First-principles data

r²SCAN+rVV10 gives Fm-3m YP(100) on I-42m Cu2WS4(001) a minimum atom–atom distance between film and substrate of 3.00 Å and a dipole-induced potential shift at the interface of -0.23 eV.